Calculated properties

1. beta-GaO2H: r2SCAN+D4 unit cell volume 62.40 Å³, number of formula units Z 2
2. monoclinic Cd5STe4 (Cm, monoclinic): Stillinger-Weber (force field) cell volume V (20 atoms) 639.4 Å³
3. orthorhombic Hf2CaBaO6 (Amm2, orthorhombic): SevenNet-0 (machine-learned potential) unit cell volume 286.4 Å³, number of atoms in the cell 20
4. tetragonal AgBCl4 (I-4, tetragonal): PBEsol volume of the conventional unit cell (12 atoms) 293.0 Å³
5. HfGeO4 (Cmmm): WC cell volume 132.6 Å³, number of atoms in the cell 12
6. YTiIr2 (P4/mmm): LDA conventional cell volume 65.78 Å³, number of formula units Z 1, volume per atom 16.45 Å³
7. tetragonal Ni11Ge2Se4 (P4mm, tetragonal): r2SCAN+rVV10 unit cell volume (Z = 1) 231.0 Å³, volume per atom 13.59 Å³
8. rhombohedral Ge4SiC5 (R3m, rhombohedral): rev-vdW-DF2 unit-cell volume (hexagonal axes) 379.9 Å³, number of atoms in the cell 30, volume per atom 12.66 Å³
9. tetragonal Ta2Si (I4/mmm, tetragonal): r²SCAN unit cell volume 98.44 Å³, number of atoms in the cell 6, volume per atom 16.41 Å³
10. tetragonal ZnCaAs4 (I41/a, tetragonal): r²SCAN cell volume V 588.2 Å³, number of formula units Z 4
11. orthorhombic Au5Pd4 (Immm, orthorhombic): PBEsol unit-cell volume (18 atoms) 285.5 Å³
12. galena (PbS) (Fm-3m, cubic): AM05 cell volume V (Z = 4) 211.3 Å³